Computed values

We ran r2SCAN on Ca1 Ga6 Zn1 (P4/mmm) and found that its unit cell volume is 149.2 Å³ and its number of formula units Z is 1.
We ran LDA on Cd1 S3 Se1 Zn3 (R3m) and found that its unit-cell volume (hexagonal axes) is 499.4 Å³ and its number of formula units Z is 3.
We ran MACE-MPA-0 (machine-learned potential) on Cu2 Ni1 (P-3m1) and found that its volume of the unit cell (3 atoms) is 34.64 Å³.
When Ru3 V2 Zn1 (P4/mmm) is calculated with PET-MAD-S 1.6 (machine-learned potential), the unit cell volume is 80.77 Å³, the number of formula units Z is 1 and the volume per atom is 13.46 Å³.
When Cd1 Hg1 S1 Se1 (R3m) is calculated with PET-OMat-S+D3(BJ) (machine-learned potential), the unit cell volume (hexagonal axes) is 327.5 Å³, the number of atoms in the cell is 12 and the volume per atom is 27.29 Å³.
We ran PBEsol on Zr4MoCo (I422) and found that its conventional cell volume is 230.5 Å³ and its number of atoms in the cell is 12.
When LaPd2Ga (P63/mmc) is calculated with r2SCAN, the unit cell volume is 164.8 Å³ and the number of formula units Z is 2.
When Br8 Li5 W1 (Cmmm) is calculated with r2SCAN+U, the volume of the unit cell is 663.9 Å³, the number of atoms in the cell is 28 and the volume per atom is 23.71 Å³.